Calculated properties

| formula | space group | functional | result |
|---|---|---|---|
| AgZn₂Ga | R3m, No. 160 | PET-MAD-S 1.6 (machine-learned potential) | lowest optical phonon at the zone centre (negative if imaginary) 55.90 cm⁻¹ |
| V₇Ir | Im-3m, No. 229 | HSE06 hybrid DFT | volume 13.0 Å³/atom |